Calculated properties

Within r2SCAN+rVV10, cubic CaB6 (calcium boride) in Pm-3m, cubic is found to have an elastic stiffness c33 of 458 GPa, an elastic stiffness c44 of 45.8 GPa and an elastic stiffness c66 of 45.8 GPa.
Interstitial Co in Bi2O2S in Pnnm was studied in the study of a defect (r2SCAN, against HSE06's band edges), where its E_f(defect) at E_F = (E_V + E_C)/2 for the most favorable chemical potentials equals 0.92 eV and its ΔE_f of the interstitial (E_F at mid-gap, μ of the pure element) equals 0.69 eV.
Within r²SCAN, monoclinic Rb2CuV2O4(PO4)2 in P2_1/c, monoclinic is found to have an elastic constant C44 of 36.9 GPa, an elastic constant C55 of 14.6 GPa, an elastic constant C66 of 25.6 GPa, an elastic constant C15 of 6.4 GPa, an elastic constant C25 of 4.8 GPa and an elastic constant C35 of 5.9 GPa.
Within r2SCAN+rVV10, CdH2SBr2 in Cmc21 is found to have a shortest H–S bond length of 1.36 Å, a shortest Cd–S bond length of 2.62 Å and a shortest H–Br bond length of 2.64 Å.
Within r2SCAN with HSE06 band edges, crystalline TiVC2 deposited on a-ZrO2, with 7 O/nm² at the interface (remark: a learned potential made the glass; doubtful) is found to have a Schottky barrier Φ_p of 4.013 eV.
Within HSE06, Ga3AlPN3 in Pm (+1.6% uniaxial strain along [100], other dimensions held) is found to have a computed minimum direct band gap of 0.629 eV, an energy difference ΔE with respect to the unstrained lattice of 3.358 meV/atom and a uniaxial stress σ (positive in tension) of 5.098 GPa.
cubic SrAg4F12 in Im-3m, cubic was studied in r²SCAN (remark: has imaginary modes), where its phonon ω_min (imaginary modes negative) equals -125 1/cm.
Ba6N3H2I in P-3m1 was studied in r2SCAN+rVV10 shifted to the HSE06 gap, where its long-wavelength refractive index equals 2.37, its ε_∞ equals 5.60, its n(589 nm) equals 2.66, its double refraction at long wavelengths equals 0.011, its birefringence at a wavelength of 589 nm equals 0.033 and its threshold energy for direct absorption of 1 per micrometer equals 2.25 eV.